Calculated properties

formula & space group & functional & remark & barrier to splitting gaseous H2S in r2SCAN [eV] \\
\hline
(301)-oriented CoPd8 surface & #139 & r2SCAN & on (301), with the saddle 0.63 eV below the gas & 0.00 \\